DFT results

crystal  space group  method  result
YSc2AlN4  I-4m2  PET-OMAD-S (machine-learned potential)  cell volume V 183.2 Å³; number of atoms in the cell 16
InBN2  P-6m2  vdW-DF-cx  cell volume V (4 atoms) 56.72 Å³